Tl$_2$SiS$_3$ in P$\bar{1}$
functional: r2SCAN+rVV10
density: 5.71 g/cm³
energy above competing phases: -11 meV/atom
cohesive energy: 3.80 eV/atom
lab value: density 5.57 g/cm³ (triclinic, calculated from lattice parameters, X-ray)

Pt6AlGe in I-42m
functional: DFT-r2SCAN
density: 17.6 g/cm³